{"formula": "Fr2NiP2", "sg": "Cmcm", "xc": "r2SCAN+rVV10 shifted to the HSE06 gap", "real part of the refractive index for E ∥ a at 589 nm": 2.85, "RI at 589 nm (along b)": 3.14, "refractive index n in the crystallographic c direction at λ = 589 nm": 3.77}
{"formula": "Sr2MnSbSe5", "sg": "Cmc21", "xc": "r2SCAN+rVV10", "remark": "metallic, and in good metals electrons carry most of the heat", "Pugh ratio (K/G)": 2.52, "P-wave velocity VP [km s⁻¹]": 3.58, "transverse sound velocity [km s⁻¹]": 1.82, "average elastic wave velocity vm [km s⁻¹]": 2.04, "Debye temperature [K]": 204, "minimal lattice thermal conductivity (k_min) [W/m·K]": 0.45}